Computed values

formula  symmetry  case  functional  remark  transition level above valence band (0/-1) [eV]  transition level below conduction band (0/-1) [eV]
Sr3Ge2B6O16  No. 2  Be_B, 2i position, fractional coordinates 0.27, 0.74, 0.3  r²SCAN with HSE06 band edges  further charges may be stable  1.90  4.71